Simulation summary

- Ta₂WSi₆ (C222, No. 21): Meep, on r2SCAN wire-grid extinction ratio at 365 nm 58.2 dB, wire-grid transmittance at 365 nm 58 %
- SrTcO3 (Pnma): Meep, on r2SCAN with the gap of HSE06 wire-grid extinction ratio at 365 nm 27.2 dB, wire-grid transmittance at 365 nm 65 %
- Tb (P63/mmc): Meep, on r2SCAN wire-grid extinction ratio at 365 nm 25.2 dB, wire-grid transmittance at 365 nm 68 %
- ErNi₂Si₂ (I4/mmm, No. 139): Meep, on r2SCAN wire-grid extinction ratio at 365 nm 23.4 dB, wire-grid transmittance at 365 nm 66 %